Computed values

| formula | symmetry | functional | result |
|---|---|---|---|
| InGaAl2Se5S | Pm, No. 6 | PET-OMat-S (machine-learned potential) | unit cell volume 272.0 Å³; number of formula units Z 1 |
| AlSeI | Pnma | r2SCAN+rVV10 | unit cell volume 375.8 Å³; number of atoms in the cell 12; volume per atom 31.32 Å³ |